Computed values

Crystal	Space group	Method	Remark	Result
Tl₃InZr₂O₁₀	P-1, no. 2	DFT-r2SCAN	no self-trapped carrier was found	self-trapping energy of the electron polaron 0.00 eV
Bi₂MgF₁₂	P-1, no. 2	r2SCAN+rVV10	-	average electron effective mass 0.99 m_e